First-principles data

With RPA, on RPBE's structures, we obtain for the (100) ε-Ag3Sn surface (sites: 1) an E_ads(H) from the RPA of 0.20 eV, an E_ads(Cl) from the RPA of -0.82 eV and an E_ads(H) − E_ads(Cl) (RPA) of 1.02 eV. Calculations on the (10-11) surface of Pt4Bi3Sb5 [R3] (sites: 1) with RPA, on RPBE's structures yield an E_ads(H) from the RPA of 0.01 eV. Calculations on the (10-11) Ca2Cu17 surface [R-3m] (sites: 1) with RPA, on RPBE's structures (remark: relaxed again to a volume 8% larger than its try's) yield an E_ads(H) from the RPA of -0.42 eV.